DFT results

r²SCAN gives Co3Mo (space group I4/mmm, tetragonal) (remark: doubtful) a cell volume of 91.79 Å³, a number of formula units Z of 2 and a volume per atom of 11.47 Å³.

r²SCAN predicts that U2Cu3Al (space group P63/mmc) has a volume of the conventional unit cell of 199.3 Å³ and a number of atoms in the cell of 12.

GGA-PBEsol predicts that WRu (space group Pmma) has a unit cell volume of 58.15 Å³ and a number of formula units Z of 2.

r²SCAN predicts that Cs2MgZnAg2S4 (space group C222) has a cell volume (20 atoms) of 540.4 Å³.

r²SCAN gives PaInO4 (space group P2_12_12, orthorhombic) a unit-cell volume of 167.0 Å³ and a number of formula units Z of 2.

vdW-DF2 gives SnCuPdPt (space group I-4m2, tetragonal) a unit cell volume (Z = 2) of 141.2 Å³.

HSE gives BeCu2SiS4 (space group I-42m, tetragonal) a conventional cell volume (16 atoms) of 268.8 Å³ and a volume per atom of 16.80 Å³.

LDA gives GaScY (space group P4/nmm, tetragonal) a conventional cell volume (Z = 2) of 133.6 Å³.

r²SCAN gives SnGeSi2O8 (space group C2, monoclinic) a volume of the conventional unit cell of 362.2 Å³ and a number of formula units Z of 2.

r2SCAN+U+rVV10 gives RuMnBr5 (space group C2/m, monoclinic) a cell volume V of 752.9 Å³ and a number of atoms in the cell of 28.

r²SCAN gives chalcopyrite SnCdAs2 a unit cell volume of 454.4 Å³, a number of atoms in the cell of 16 and a volume per atom of 28.40 Å³.

HSE predicts that WC-type NbN has a cell volume V of 21.32 Å³, a number of formula units Z of 1 and a volume per atom of 10.66 Å³.

r²SCAN predicts that Na2CO3 (space group C2, monoclinic) has a unit cell volume (Z = 4) of 270.2 Å³.

HSE gives AuKRbP (space group P2_1/m, monoclinic) a conventional cell volume of 241.7 Å³ and a number of atoms in the cell of 8.

MEAM (force field) predicts that CoFe5Mn2 (space group P-6m2, hexagonal) has a unit-cell volume of 94.50 Å³ and a number of formula units Z of 1.

GGA-PBEsol gives Sn3GeSe4 (space group P2/c, monoclinic) a unit cell volume of 401.0 Å³ and a number of formula units Z of 2.

AM05 predicts that W3Al2O12 (space group Pbcn, orthorhombic) has a volume of the unit cell of 1072 Å³, a number of atoms in the cell of 68 and a volume per atom of 15.77 Å³.

CHGNet 0.3.0 (machine-learned potential) gives HfCa2GeO6 (space group P4/mmm, tetragonal) a unit cell volume of 124.3 Å³, a number of atoms in the cell of 10 and a volume per atom of 12.43 Å³.

PET-OMat-S (machine-learned potential) gives SnCdPb2Te4 (space group R3m, rhombohedral) a cell volume V (hexagonal axes, 24 atoms) of 795.5 Å³.

HSE predicts that Cu2Pd (space group C2/m, monoclinic) has a cell volume (Z = 4) of 156.7 Å³.

mBEEF predicts that B7N6Sb (space group R3m, rhombohedral) has a cell volume (hexagonal axes) of 320.3 Å³, a number of formula units Z of 3 and a volume per atom of 7.626 Å³.

vdW-DF3-opt1 predicts that PtZr2S4Se2 (space group P3m1, trigonal) has a conventional cell volume (9 atoms) of 195.5 Å³.

GGA-PBE predicts that diamond cubic Si (space group Fd-3m) has a conventional cell volume (8 atoms) of 164.1 Å³ and a volume per atom of 20.52 Å³.

LDA predicts that PbSi2 (space group P2/m, monoclinic) has a cell volume of 294.1 Å³ and a number of formula units Z of 4.